Q: What does Stillinger-Weber (force field) give for ordered Zn0.25Cd0.25Hg0.5Se0.25S0.5Te0.25 in Pm?
A: The shear modulus (VRH average) is 25.46 GPa, the polycrystalline Young's modulus (Hill) is 67.16 GPa, the frequency of the highest optical mode at Γ in the computed cell is 408.8 1/cm, the mixing energy relative to Cd2Hg2SeS2Te and Zn2Hg2SeS2Te in the Pm structure is -1.271 meV per atom, the Poisson's ratio νH in the Hill approximation is 0.319 and the vL (polycrystal) is 3.781 km s⁻¹.

Q: What does r2SCAN give for Fe8As in I4/mmm?
A: The magnetization is 2.28 T and the spin polarization of the density of states at the Fermi level is -49 %.